Simulation summary

- TiNbMo<sub>4</sub> (P4/mmm, no. 123), wavelength: 633, thickness: 10: PBEsol, from the optical spectrum intraband plasma frequency 6.74 eV
- Pd<sub>5</sub>TlAs (P4/mmm, no. 123): r2SCAN, from the optical spectrum intraband plasma frequency 3.19 eV
- CsPd2P2 (I4/mmm), wavelength: 633, thickness: 10: PBEsol, from the optical spectrum intraband plasma frequency 4.78 eV
- V<sub>2</sub>Ni (I4/mcm, no. 140): r2SCAN, from the optical spectrum intraband plasma frequency 3.26 eV
- KSrNb<sub>2</sub>O<sub>6</sub> (Fm-3m, no. 225): r2SCAN, from the optical spectrum intraband plasma frequency 3.89 eV
- MgNi<sub>2</sub>Ga (Fm-3m, no. 225): r2SCAN, from the optical spectrum intraband plasma frequency 6.72 eV
- NaSr3F6 (R-3m): r2SCAN, from the optical spectrum intraband plasma frequency 2.02 eV
- Pd5CdAs (P4/mmm): r2SCAN+rVV10, from the optical spectrum intraband plasma frequency 4.20 eV